Computed values

1. V2MnIr3 in Cmmm: r2SCAN normalized volume derivative of the magnetic moment, (V/M)(dM/dV) 1.63, B 251 GPa
2. orthorhombic Ni₃Cu in #44: r2SCAN normalized volume derivative of the magnetic moment, (V/M)(dM/dV) 0.96, B 203 GPa